Simulation summary

Calculations on BaCuAmS3 (Cmcm) with r2SCAN meta-GGA yield a distance to the convex hull of 0.0 meV/atom, a crystal binding energy relative to isolated atoms of 4.64 eV/atom, a DOS at the Fermi level of 0.44 per eV per atom, an unenhanced Sommerfeld coefficient γ of 6.18 mJ/(mol K²), a ρ_calc of 6.25 g/cm³ and a SOC-corrected formation energy of -1.815 eV/atom.
Calculations on Zr6Zn23As (No. 225) with r2SCAN meta-GGA yield a distance to the convex hull of 0.0 meV/atom, a crystal binding energy relative to isolated atoms of 2.73 eV/atom, a DOS at the Fermi level of 0.40 per eV per atom, an unenhanced Sommerfeld coefficient γ of 27.9 mJ/(mol K²) and a ρ_calc of 7.62 g/cm³.